DFT results

- CaScPt2Ga2 (space group P-3m1): DFT-r2SCAN shear elastic modulus 33.7 GPa, E 89.8 GPa, transverse contraction ratio 0.33, mass per unit volume 8.80 g/cm3, bulk modulus B 77.6 GPa, universal anisotropy index A^U 0.70